Simulation summary

Q: What does MACE-MPA-0+D3(BJ) (machine-learned potential) give for SbGaTe3 (P21/m)?
A: The volume of the conventional unit cell is 312.4 Å³ and the number of atoms in the cell is 10.

Q: What does GGA-PBEsol give for TaWMo2Si2Ge6 (Imm2)?
A: The cell volume (24 atoms) is 353.9 Å³ and the volume per atom is 14.75 Å³.

Task: estimate the GGA-PBEsol result for CdV3N (Pm-3m) (remark: doubtful).
Answer: volume of the unit cell 62.28 Å³ and number of atoms in the cell 5

Q: What does GGA-PBE give for AlB2-type magnesium diboride (P6/mmm)?
A: The cell volume V (3 atoms) is 28.86 Å³.

Task: estimate the PET-MAD-S 1.6 (machine-learned potential) result for Pd2Pt6Si (Immm).
Answer: conventional cell volume (Z = 2) 268.1 Å³ and volume per atom 14.90 Å³

Q: What does LDA give for cochromite (cobalt chromite)?
A: The volume of the unit cell is 530.9 Å³ and the number of formula units Z is 8.

Task: estimate the r²SCAN result for stannite CdCu2SiTe4.
Answer: cell volume 448.0 Å³ and number of formula units Z 2

Task: estimate the r²SCAN result for K2Np3O8(TeO3)2 (P-1).
Answer: conventional cell volume (21 atoms) 353.9 Å³ and volume per atom 16.85 Å³